DFT results

AsS2Sn6Te3 in C2/m by r²SCAN+rVV10 => mean energy of the filled arsenic 4p states measured from the Fermi level -3.15 eV, 5s orbital population per Te atom (occupied states) 1.8, mean energy of the filled tellurium 5s states measured from the Fermi level -11.47 eV, 5p orbital population per Te atom (occupied states) 4.3, mean energy of the filled tellurium 5p states measured from the Fermi level -3.01 eV, 3p orbital population per S atom (occupied states) 4.6
ScTi4Co5 in P4/mmm by DFT-r2SCAN => volume per atom 13.8 Å^3/atom